Computed values

Q: What does r2SCAN meta-GGA give for NiRh2Ru2 in C2/c, monoclinic?
A: The DOS at EF is 1.13 per eV per atom.

Task: estimate the r2SCAN meta-GGA result for Ce2Li6N6U in P-31m, trigonal.
Answer: DOS at EF 0.48 per eV per atom

Task: estimate the r2SCAN meta-GGA result for Sc12Cu6Sn in Im-3.
Answer: DOS at EF 0.88 per eV per atom

Q: What does r2SCAN meta-GGA give for AgLa3Ru in Pnma, orthorhombic?
A: The DOS at EF is 0.81 per eV per atom.

Task: estimate the r2SCAN+rVV10 result for CdTlSb in Pnma.
Answer: DOS at EF 0.015 per eV per atom

Q: What does r2SCAN meta-GGA give for Hf2ScZr in R3m, rhombohedral?
A: The DOS at EF is 1.31 per eV per atom.

Q: What does r2SCAN meta-GGA give for Eu3VO5(OH)3 in P21/m?
A: The DOS at EF is 0.92 per eV per atom.

Q: What does r2SCAN meta-GGA give for Ca2CoRu3Si4 in P-4m2, tetragonal?
A: The DOS at EF is 0.51 per eV per atom.